First-principles data

compound  space group  method  result
rhombohedral PdCo5Fe  R3m, #160  DFT (r2SCAN)  computed band gap 0.0 eV
orthorhombic ZnEr2S4  Pnma, #62  r2SCAN shifted to the HSE06 gap  refractive index at 589 nm (along a) 2.43; refractive index at 589 nm (along b) 2.44; refractive index at 589 nm (along c) 2.43